First-principles data

Crystal, Symmetry, Theory, Remark, Total magnetic moment [μB per formula unit]
Fe2Co3Cu3, P-4m2, DFT-PBE, another spin order may be lower, 10.36
LiTiPt2, "I4/mmm, #139", DFT-r2SCAN, -, 0.00